{"compound": "GeO", "space_group": "Pmn2₁", "method": "r2SCAN and r2SCAN+rVV10", "refractive index for light polarized along the a axis": 2.581, "n (E ∥ b)": 2.320, "refractive index nc (E ∥ c)": 2.560, "lab value": "GeO (amorphous): refractive index = 1.78"}
{"compound": "BiMgO3", "space_group": "R3", "method": "r2SCAN", "refractive index for light polarized perpendicular to the c axis": 2.296, "refractive index nc (E ∥ c)": 2.168}
{"compound": "WTa₂Ba₄O₁₂", "space_group": "R3m", "method": "r2SCAN", "refractive index for light polarized perpendicular to the c axis": 2.143, "refractive index nc (E ∥ c)": 2.032}
{"compound": "Zr2ON2", "space_group": "P1", "method": "r2SCAN", "refractive index n for polarisation along θ = 47° from z, φ = −38° from x": 2.632, "refractive index n for polarisation along θ = 56° from z, φ = −166° from x": 2.648, "refractive index n for polarisation along θ = 62° from z, φ = 82° from x": 2.677}
{"compound": "NaGe₃P₃", "space_group": "Pmc2₁", "method": "r2SCAN", "refractive index for light polarized along the a axis": 3.169, "n (E ∥ b)": 2.577, "refractive index nc (E ∥ c)": 2.920}
{"compound": "CdAg₂SiSe₂S₂", "space_group": "C2", "method": "r2SCAN", "refractive index n for polarisation along θ = 53° from z, φ = 180° from x": 2.524, "n (E ∥ b)": 2.531, "refractive index n for polarisation along θ = 37° from z, φ = 0° from x": 2.578}
{"compound": "ZnCdSe₂", "space_group": "R3m", "method": "r2SCAN", "refractive index for light polarized perpendicular to the c axis": 2.550, "refractive index nc (E ∥ c)": 2.573}
{"compound": "Pb3GeO5", "space_group": "P21", "method": "r2SCAN", "refractive index n for polarisation along θ = 34° from z, φ = 180° from x": 2.177, "n (E ∥ b)": 2.257, "refractive index n for polarisation along θ = 56° from z, φ = 0° from x": 2.279}
{"compound": "VBiBa₂O₆", "space_group": "Cmc2₁", "method": "r2SCAN", "refractive index for light polarized along the a axis": 1.871, "n (E ∥ b)": 1.826, "refractive index nc (E ∥ c)": 1.997}
{"compound": "GaBe₂CuSe₄", "space_group": "I4̄2m", "method": "r2SCAN", "refractive index for light polarized perpendicular to the c axis": 2.634, "refractive index nc (E ∥ c)": 2.649}
{"compound": "Ba₆AsP₃", "space_group": "R3", "method": "r2SCAN", "refractive index for light polarized perpendicular to the c axis": 2.522, "refractive index nc (E ∥ c)": 2.690}
{"compound": "AuAsO₄", "space_group": "I4̄", "method": "r2SCAN", "refractive index for light polarized perpendicular to the c axis": 2.307, "refractive index nc (E ∥ c)": 1.799}
{"compound": "Mg₄Te₃Se", "space_group": "P4̄m2", "method": "r2SCAN and r2SCAN+rVV10", "refractive index for light polarized perpendicular to the c axis": 2.197, "refractive index nc (E ∥ c)": 2.202}
{"compound": "Ba₄SbAsO", "space_group": "I4mm", "method": "r2SCAN and r2SCAN+rVV10", "refractive index for light polarized perpendicular to the c axis": 2.794, "refractive index nc (E ∥ c)": 2.744}
{"compound": "BaLiB₉O₁₅", "space_group": "R3c", "method": "r2SCAN", "refractive index for light polarized perpendicular to the c axis": 1.544, "refractive index nc (E ∥ c)": 1.560}
{"compound": "BeAg₂GeS₄", "space_group": "I4̄", "method": "r2SCAN", "refractive index for light polarized perpendicular to the c axis": 2.566, "refractive index nc (E ∥ c)": 2.491}
{"compound": "AlCuP₂Se₆", "space_group": "R3", "method": "r2SCAN", "refractive index for light polarized perpendicular to the c axis": 3.066, "refractive index nc (E ∥ c)": 2.237}
{"compound": "MgCd4Te5", "space_group": "R3m", "method": "r2SCAN and r2SCAN+rVV10", "refractive index for light polarized perpendicular to the c axis": 2.632, "refractive index nc (E ∥ c)": 2.607}
{"compound": "MoS₂", "space_group": "P6̄m2", "method": "r2SCAN and r2SCAN+rVV10", "refractive index for light polarized perpendicular to the c axis": 3.652, "refractive index nc (E ∥ c)": 2.018, "lab value": "MoS2 (2H molybdenite, P63/mmc): refractive index = 4.33 (at 589 nm, in the basal plane); MoS2 (molybdenite, P63/mmc): refractive index = 4.7 (at 589.3 nm)"}
{"compound": "Bi₂Te₂S", "space_group": "R3m", "method": "r2SCAN", "refractive index for light polarized perpendicular to the c axis": 4.758, "refractive index nc (E ∥ c)": 3.703}
{"compound": "KNO₂", "space_group": "Cm", "method": "r2SCAN", "refractive index n for polarisation along θ = 56° from z, φ = 180° from x": 1.331, "refractive index n for polarisation along θ = 34° from z, φ = 0° from x": 1.406, "n (E ∥ b)": 1.550, "lab value": "KNO2 (R-3m): refractive index = 1.466 (at 589 nm, in the basal plane)"}
{"compound": "Ca₂Sr₂SbAsO", "space_group": "I4mm", "method": "r2SCAN and r2SCAN+rVV10", "refractive index for light polarized perpendicular to the c axis": 2.697, "refractive index nc (E ∥ c)": 2.590}
{"compound": "AlGaSb₂", "space_group": "P4̄m2", "method": "r2SCAN", "refractive index for light polarized perpendicular to the c axis": 3.518, "refractive index nc (E ∥ c)": 3.515}
{"compound": "GaAuZn₂Te₄", "space_group": "I4̄2m", "method": "r2SCAN", "refractive index for light polarized perpendicular to the c axis": 3.235, "refractive index nc (E ∥ c)": 3.189}